Simulation summary

Task: estimate the PET-MAD-S 1.6 (machine-learned potential) result for ZnCu2SiS2Te2 in C2.
Answer: volume of the unit cell (16 atoms) 349.9 Å³

Task: estimate the HSE06 result for TlCdF3 in Pm-3m.
Answer: volume of the unit cell (5 atoms) 88.00 Å³ and volume per atom 17.60 Å³

Task: estimate the r2SCAN result for Mg6B14O30S in F23.
Answer: volume of the unit cell 1807 Å³ and number of formula units Z 4

Task: estimate the r2SCAN+U result for nickel tungsten oxide (NiWO4) in P312.
Answer: volume of the unit cell (Z = 3) 188.8 Å³

Q: What does PBE give for OsSbSe in P213?
A: The volume of the unit cell (Z = 4) is 246.0 Å³.

Q: What does PET-MAD-S 1.6+D3(BJ) (machine-learned potential) give for Al2PAs in P3m1?
A: The volume of the unit cell is 85.69 Å³ and the number of atoms in the cell is 4.

Task: estimate the revTPSS result for CaLa in P4/nmm.
Answer: volume of the unit cell 154.8 Å³ and number of atoms in the cell 4

Q: What does r2SCAN give for InZn3Si in I4mm?
A: The volume of the unit cell (Z = 2) is 176.5 Å³.

Q: What does SevenNet-0 (machine-learned potential) give for MgAsO3 in R-3?
A: The volume of the unit cell (hexagonal axes, 30 atoms) is 331.2 Å³ and the volume per atom is 11.04 Å³.

Task: estimate the r2SCAN+rVV10 result for RbGeVSe3 in P21/m.
Answer: volume of the unit cell (Z = 2) 313.6 Å³

Task: estimate the r2SCAN+rVV10 result for LiTl2PaTe4 in P2/m.
Answer: volume of the unit cell 263.0 Å³ and number of atoms in the cell 8

Task: estimate the N12 result for MnRhZr4 in I422.
Answer: volume of the unit cell (Z = 2) 228.8 Å³

Task: estimate the revTPSS result for TaTiSi in Fddd.
Answer: volume of the unit cell 746.4 Å³, number of formula units Z 16 and volume per atom 15.55 Å³

Task: estimate the r2SCAN result for Sc2Si3O9 in P-1.
Answer: volume of the unit cell (Z = 2) 321.7 Å³

Q: What does PBE give for TaNbTi2Si8 in Pmm2?
A: The volume of the unit cell is 176.6 Å³ and the number of formula units Z is 1.

Task: estimate the MACE-MPA-0 (machine-learned potential) result for La6PdIn2 in P-62m.
Answer: volume of the unit cell (Z = 1) 286.4 Å³

Q: What does HSE06 give for Ag3CuAc4O4SeS3 in Cm?
A: The volume of the unit cell (32 atoms) is 642.7 Å³ and the volume per atom is 20.08 Å³.

Task: estimate the MACE-MPA-0 (machine-learned potential) result for Ge5Si in P-62m.
Answer: volume of the unit cell 275.9 Å³ and number of atoms in the cell 12

Q: What does r2SCAN give for Ga2AgSi2AsP4 in P21?
A: The volume of the unit cell (Z = 2) is 403.8 Å³.

Q: What does MACE-MPA-0 (machine-learned potential) give for GaAl2In3N6 in Cm?
A: The volume of the unit cell is 319.8 Å³, the number of formula units Z is 2 and the volume per atom is 13.32 Å³.

Task: estimate the PET-OMat-S (machine-learned potential) result for RuCo in P4/mmm.
Answer: volume of the unit cell 24.33 Å³, number of atoms in the cell 2 and volume per atom 12.17 Å³

Q: What does r2SCAN+U give for CrO5P in Ama2?
A: The volume of the unit cell (Z = 4) is 425.6 Å³.

Task: estimate the r2SCAN+rVV10 result for K2ClBr in R-3m.
Answer: volume of the unit cell (hexagonal axes) 391.1 Å³ and number of formula units Z 3

Q: What does r2SCAN give for Rh4Ca8B in Fd-3m?
A: The volume of the unit cell (104 atoms) is 2533 Å³ and the volume per atom is 24.36 Å³.

Task: estimate the r2SCAN result for Cu3Rh in I4/mmm.
Answer: volume of the unit cell 97.19 Å³ and number of formula units Z 2

Task: estimate the r2SCAN+SOC result for Nb2TiCN2 in I4mm.
Answer: volume of the unit cell 126.7 Å³, number of formula units Z 2 and volume per atom 10.56 Å³

Task: estimate the PBEsol result for A15 AlV3.
Answer: volume of the unit cell 107.2 Å³ and number of atoms in the cell 8

Q: What does PBE+D3(BJ) give for SnGeBi4Te8 in Cm?
A: The volume of the unit cell is 908.9 Å³ and the number of formula units Z is 2.

Task: estimate the PBEsol+D3(BJ) result for Mg in Im-3m.
Answer: volume of the unit cell (2 atoms) 42.36 Å³

Task: estimate the PET-OMAD-S (machine-learned potential) result for SnTiHf in P63/mmc.
Answer: volume of the unit cell (Z = 2) 117.5 Å³

Task: estimate the PET-OMat-S (machine-learned potential) result for tungsten mononitride (WN) in P63mc.
Answer: volume of the unit cell 47.81 Å³ and number of atoms in the cell 4

Task: estimate the r2SCAN+U result for WO5P in C2/c.
Answer: volume of the unit cell 345.5 Å³ and number of atoms in the cell 28